Simulation summary

Q: What does r2SCAN give for Ag₃Sn₄ (No. 12)?
A: The states at Fermi level with spin-orbit coupling is 0.40 per eV per atom.

Task: estimate the r2SCAN result for Rh₆SnTa (No. 123).
Answer: states at Fermi level with spin-orbit coupling 0.54 per eV per atom

Q: What does r2SCAN give for PdSbSn (No. 216)?
A: The states at Fermi level with spin-orbit coupling is 0.57 per eV per atom.

Q: What does r2SCAN give for Co₃Pt₁₂V (No. 123)?
A: The states at Fermi level with spin-orbit coupling is 0.90 per eV per atom and the cohesive energy with spin-orbit coupling is 5.24 eV/atom.

Q: What does r2SCAN+rVV10 give for HfK₂PuSe₄ (No. 10)?
A: The states at Fermi level with spin-orbit coupling is 0.61 per eV per atom.

Q: What does r2SCAN give for Fe₃Ir₄Ni₂ (No. 12)?
A: The states at Fermi level with spin-orbit coupling is 0.86 per eV per atom and the cohesive energy with spin-orbit coupling is 5.44 eV/atom.

Q: What does r2SCAN give for HfTi5Rh6 (Immm)?
A: The states at Fermi level with spin-orbit coupling is 0.79 per eV per atom and the cohesive energy with spin-orbit coupling is 5.88 eV/atom.

Q: What does r2SCAN give for MoNb₃Ta₄ (No. 123)?
A: The states at Fermi level with spin-orbit coupling is 1.23 per eV per atom.

Task: estimate the r2SCAN result for MgPt₅Te (No. 123).
Answer: states at Fermi level with spin-orbit coupling 0.18 per eV per atom

Task: estimate the r2SCAN result for ScAuZnIn (F-43m).
Answer: states at Fermi level with spin-orbit coupling 0.29 per eV per atom

Task: estimate the r2SCAN result for La₇Sn (No. 225).
Answer: states at Fermi level with spin-orbit coupling 1.22 per eV per atom

Q: What does r2SCAN give for B₆C₃ScTh₂ (No. 191)?
A: The states at Fermi level with spin-orbit coupling is 0.23 per eV per atom.

Q: What does r2SCAN+rVV10 give for CaBi2Cu2O4Se2 (I4/mmm)?
A: The states at Fermi level with spin-orbit coupling is 0.45 per eV per atom.

Q: What does r2SCAN+rVV10 give for GeTe₄Y₅ (No. 87)?
A: The states at Fermi level with spin-orbit coupling is 0.46 per eV per atom.

Q: What does r2SCAN give for AgAu₂La₄Pt (No. 166)?
A: The states at Fermi level with spin-orbit coupling is 0.83 per eV per atom.

Q: What does r2SCAN+rVV10 give for IrLaSr (No. 156)?
A: The states at Fermi level with spin-orbit coupling is 0.47 per eV per atom.

Task: estimate the r2SCAN+rVV10 result for PuTe2Se (Cmcm).
Answer: states at Fermi level with spin-orbit coupling 0.30 per eV per atom

Task: estimate the r2SCAN result for Ga₂Ir₂Li₂TiZn (No. 115).
Answer: states at Fermi level with spin-orbit coupling 0.51 per eV per atom

Q: What does r2SCAN give for Ba₃Sn₂Zn₄ (No. 12)?
A: The states at Fermi level with spin-orbit coupling is 0.43 per eV per atom.

Q: What does r2SCAN give for BiGa₂Pd₉ (No. 123)?
A: The states at Fermi level with spin-orbit coupling is 0.64 per eV per atom.

Q: What does r2SCAN give for Hf4Co3Al16 (P4/mmm)?
A: The states at Fermi level with spin-orbit coupling is 0.32 per eV per atom and the cohesive energy with spin-orbit coupling is 4.54 eV/atom.

Task: estimate the r2SCAN result for AsSbZr₂ (No. 160).
Answer: states at Fermi level with spin-orbit coupling 0.10 per eV per atom

Q: What does r2SCAN give for AgCu₂Pt (No. 65)?
A: The states at Fermi level with spin-orbit coupling is 0.28 per eV per atom.

Task: estimate the r2SCAN+rVV10 result for AsTe₃Zr₃ (No. 11).
Answer: states at Fermi level with spin-orbit coupling 0.46 per eV per atom

Task: estimate the r2SCAN result for LiSr2PtN2 (Pmmm).
Answer: states at Fermi level with spin-orbit coupling 0.15 per eV per atom

Q: What does r2SCAN give for Au₂Ba₃Zn₃ (No. 63)?
A: The states at Fermi level with spin-orbit coupling is 0.70 per eV per atom.

Task: estimate the r2SCAN+rVV10 result for CsMnTe₃U (No. 63).
Answer: states at Fermi level with spin-orbit coupling 0.27 per eV per atom

Q: What does r2SCAN give for Ge₄MnPt₃Y₂ (No. 115)?
A: The states at Fermi level with spin-orbit coupling is 0.30 per eV per atom.

Task: estimate the r2SCAN result for O₆SnTaYb₂ (No. 12).
Answer: states at Fermi level with spin-orbit coupling 1.08 per eV per atom

Q: What does r2SCAN give for Ba₃Ge₄Ir₄ (No. 217)?
A: The states at Fermi level with spin-orbit coupling is 0.56 per eV per atom.

Task: estimate the r2SCAN result for Ir₄La₆Pd (No. 121).
Answer: states at Fermi level with spin-orbit coupling 0.57 per eV per atom

Q: What does r2SCAN give for C₃NTa₄ (No. 221)?
A: The states at Fermi level with spin-orbit coupling is 0.33 per eV per atom and the cohesive energy with spin-orbit coupling is 7.98 eV/atom.